Calculated properties

When NaBeP (P-6m2) is calculated with r2SCAN+rVV10, the total spin moment is 0.00 μB/formula unit.
We ran r2SCANh on KInSe2 (I-42d) and found that its total magnetization is 0.00 μB per formula unit.
When YFeCo (P-6m2) is calculated with r2SCAN, the net magnetic moment is 0.00 μB per formula unit.
When ZnGa3HfN5 (R3m) is calculated with r2SCAN+rVV10, the total spin moment is 0.00 μB per formula unit.
When Ba3FeBi2O9 (P-3m1) is calculated with AM05+U (remark: other calculations of this phase find no net moment), the total spin moment per formula unit is 4.58 μB.
We ran r2SCAN+U on CuFeF6 (P2_1/c) and found that its total magnetic moment is 7.00 μB per formula unit.
When InSbS4 (P2/m) is calculated with HSEsol, the magnetic moment is 0.00 μB/formula unit.
When Cu2Be4S3 (P-4m2) is calculated with PBE, the net magnetic moment is 0.00 μB per formula unit.
We ran r2SCAN+U on YMnO3 (P6_3cm) and found that its total spin moment per formula unit is 1.33 μB.
When CoNiIr3In2 (P3) is calculated with r2SCAN (remark: the magnetic order is undecided), the total magnetization is 2.46 μB per formula unit.
We ran r2SCAN+D4 on GaOF (P4_12_12) and found that its total spin moment is 0.00 μB per formula unit.
We ran r2SCAN on BaRhSb2 (Cmcm) and found that its total magnetic moment per formula unit is 0.00 μB.
We ran HISS on Mn4SSeTe2 (R3m) (remark: another spin order may be lower) and found that its total magnetic moment per formula unit is 20.0 μB.
We ran r2SCAN+rVV10 on GeSe (P2_13) and found that its magnetic moment is 0.00 μB per formula unit.
We ran r2SCAN+rVV10 on SnBrF (Cmce) and found that its total magnetic moment is 0.00 μB per formula unit.
When PbMn2O6 (P-31m) is calculated with HSE12s (remark: not the ground state), the magnetic moment per formula unit is 6.00 μB.
When Ru2Ir9Co (P4/mmm) is calculated with MS1 (remark: doubtful; other calculations of this phase find no net moment), the magnetic moment per formula unit is 1.64 μB.
We ran PBEsol on Ba4Mn3NiAs4N2 (P1) (remark: doubtful; another spin order may be lower) and found that its net moment per formula unit is 1.43 μB.
We ran r2SCAN+rVV10 on C6H18HgMnN4Sb2Se5 (P-1) and found that its net magnetic moment is 0.00 μB per formula unit.
We ran r2SCAN+rVV10 on HgPd2Se3 (R-3m) and found that its net magnetic moment per f.u. is 0.00 μ_B.
When Heusler Cu2TiAl is calculated with revTPSS, the magnetic moment per formula unit is 0.00 μB.
We ran r2SCAN on Co8Ga (I4/mmm) and found that its total spin moment is 13.98 μB per formula unit.
We ran r2SCAN on Rb2O2 (P-62m) and found that its magnetic moment per formula unit is 0.00 μB.
We ran r2SCAN on NiAl2ZrN4 (R3m) (remark: the magnetic order is undecided) and found that its net magnetic moment is 2.0 μB/formula unit.
We ran r2SCAN on Hf3HgC (Cmcm) and found that its magnetic moment is 0.00 μB per formula unit.
When TaNbCo4 (F-43m) is calculated with r2SCAN, the total magnetic moment is 6.47 μB/formula unit.
When Pb2CrO4 (I4/mmm) is calculated with PBEsol+SOC (remark: another spin order may be lower), the magnetic moment is 1.99 μB/formula unit.
When NO (P21/m) is calculated with r2SCAN+D4, the total spin moment per formula unit is 0.00 μB.
When Tl2HfO3 (Pnma) is calculated with r2SCAN, the total spin moment is 0.00 μB per formula unit.
We ran r2SCAN+rVV10 on HgIn4Te3 (P2_1/m) and found that its magnetic moment is 0.00 μB/formula unit.
We ran r2SCAN on Ge2NbO6 (Pc) and found that its net magnetic moment is 0.00 μB/formula unit.
We ran r2SCAN on Nb5Si4 (Pnma) and found that its magnetic moment per formula unit is 0.00 μB.